Q: What does Stillinger-Weber (force field) give for tetragonal ZnCd4S5 (space group I-4m2, tetragonal) (remark: without LO-TO splitting)?
A: The top zone-centre optical mode is 437 cm⁻¹.